Simulation summary

- SnPt2S3Se3 (space group #8): rev-vdW-DF2 cell volume V 396.3 Å³, number of atoms in the cell 18
- palladium indium antimonide PdInSb (space group #156): OFR2 cell volume (3 atoms) 65.60 Å³
- Na3NbO4 (trisodium niobate) (space group #42): DFT (r2SCAN) volume of the conventional unit cell (32 atoms) 416.6 Å³
- NiIrAs6 (space group C2/m): DFT (r2SCAN) unit cell volume (32 atoms) 600.6 Å³
- InB4P5 (space group #8): PBE+D3(BJ) unit cell volume 271.8 Å³, number of atoms in the cell 20
- LaPdGe2Si (space group #107): DFT (r2SCAN) volume of the conventional unit cell 195.7 Å³, number of formula units Z 2
- Nb15MoCo16Ge12Si4 (space group I-43m): DFT (r2SCAN) unit cell volume (96 atoms) 1441 Å³
- potassium magnesium chromium fluoride K4MgCr2F11 (space group #131): r2SCAN+U volume of the conventional unit cell 533.5 Å³, number of atoms in the cell 36
- titanium mercury carbide Ti2HgC2 (space group #99): DFT (r2SCAN) volume of the conventional unit cell 84.70 Å³, number of atoms in the cell 5
- Sc4AsTeSeS (space group #10): BEEF-vdW unit-cell volume (8 atoms) 170.1 Å³
- 2H-silver gallate (space group #194): DFT (PBEsol) unit cell volume (8 atoms) 95.44 Å³
- SrCaTe2 (space group R-3m): optB88-vdW unit cell volume (hexagonal axes) 419.0 Å³, number of atoms in the cell 12
- intermetallic SmAg2Zn3 (space group #191): DFT (r2SCAN) cell volume V 109.6 Å³, number of formula units Z 1
- TlSbF6 (thallium(I) hexafluoroantimonate) (space group #166): DFT-LDA unit-cell volume (hexagonal axes, Z = 3) 358.0 Å³, volume per atom 14.92 Å³
- GeBiSb3Te7 (space group #156): DFT-LDA cell volume V 358.9 Å³, number of atoms in the cell 12
- K2Cu2SeS (space group #12): hybrid DFT (HSE06) unit-cell volume 560.4 Å³, number of formula units Z 4
- yttrium cobalt silicide YCo3Si (space group #166): DFT (r2SCAN) unit cell volume (hexagonal axes) 1258 Å³, number of atoms in the cell 90
- potassium titanium iridium oxide K2TiIrO6 (space group #225): DFT (r2SCAN) unit cell volume (40 atoms) 470.4 Å³
- intermetallic LaMg4Ni (space group #51): DFT (r2SCAN) unit-cell volume 273.6 Å³, number of formula units Z 2, volume per atom 22.80 Å³
- rubidium cadmium aluminum bromide RbCdAlBr6 (space group #149): PET-OMAD-S (machine-learned potential) unit cell volume (9 atoms) 306.4 Å³, volume per atom 34.04 Å³
- Hf5C4P (space group #71): MACE-MPA-0 (machine-learned potential) cell volume (20 atoms) 270.6 Å³
- YZrF7 (space group P21): DFT (r2SCAN) unit cell volume (18 atoms) 278.8 Å³
- thallium samarium sulfide TlSmS2 (space group #166): r2SCAN+rVV10 conventional cell volume (hexagonal axes) 322.1 Å³, number of atoms in the cell 12
- sodium mercury lead antimonide NaHgPbSb (space group #216): vdW-DF3-opt2 volume of the conventional unit cell 448.7 Å³, number of atoms in the cell 16
- double perovskite Sr2MgOsO6: DFT (r2SCAN) unit cell volume 244.2 Å³, number of formula units Z 2
- neptunium plutonium boride NpPuB4 (space group #191): DFT (r2SCAN) unit cell volume (6 atoms) 69.24 Å³
- InSbO2S2 (space group #65): DFT (PBE) unit cell volume (Z = 2) 216.9 Å³
- intermetallic Y3AuZn2 (space group #164): hybrid DFT (HSE06) cell volume (Z = 1) 138.9 Å³
- indium gallium aluminum nitride InGaAl2N4 (space group #111): MACE-MPA-0+D3(BJ) (machine-learned potential) unit cell volume 94.65 Å³, number of formula units Z 1
- YSbO4 (space group #141): DFT-LDA volume of the unit cell (24 atoms) 340.1 Å³, volume per atom 14.17 Å³
- thallium silver rhodium hydride Tl2AgRhH6 (space group #164): DFT (PBEsol) unit cell volume (Z = 1) 132.2 Å³, volume per atom 13.22 Å³
- CsCuTlBi (space group R3m): MACE-MPA-0 (machine-learned potential) conventional cell volume (hexagonal axes) 431.3 Å³, number of formula units Z 3